CaCu4P2 [P42/mnm, #136] by HSEsol -> magnetic moment per formula unit 0.00 μB
MnScN2 [P21/c, #14] by DFT-r2SCAN -> magnetic moment 0.00 μB/formula unit
Gd6UO12 [R-3] by PBEsol+U (remark: other calculations of this phase find no net moment) -> total spin moment 42.00 μB per formula unit
CdMn3Se2Te2 [R3m, #160] by HISS (remark: not the ground state) -> total spin moment per formula unit 15.00 μB